Simulation summary

| compound | symmetry | system | method | result |
|---|---|---|---|---|
| FePd2Au2 | I4/mmm | (001) surface, slab: large | RPBE | ΔE_H (RPBE) 0.22 eV; ΔE_O (RPBE) 2.88 eV; DFT-RPBE ΔΔE_ads(H − O) -2.66 eV |
| CrAlSb2 | Imm2 | (011) surface | RPBE | ΔE_H (RPBE) -0.38 eV |
| Pt3B | P6322 | (0001) surface | RPBE | ΔE_H (RPBE) -0.38 eV |
| InTi3N2 (10-10) | #194 | - | RPBE | ΔE_H (RPBE) -0.37 eV; RPBE adsorption energy of OH -1.302 eV; ΔE_H* − ΔE_OH* from RPBE 0.93 eV |
| Pd2Nb5W2N6 | R3m | (0001) surface | RPBE | ΔE_H (RPBE) -0.27 eV |
| TbPd2Ge | #62 | - | RPBE | ΔE_H (RPBE) -0.297 eV |
| Cu3Au-type Pt3Sn (111) | - | slab: large | RPBE | ΔE_H (RPBE) -0.51 eV; RPBE adsorption energy of CO -1.50 eV; ΔE_H* − ΔE_CO* from RPBE 0.99 eV |
| CoGeTe | Pbca | (010) surface, slab: large | RPBE | ΔE_H (RPBE) 0.10 eV; ΔE_S (RPBE) -0.24 eV; DFT-RPBE ΔΔE_ads(H − S) 0.34 eV |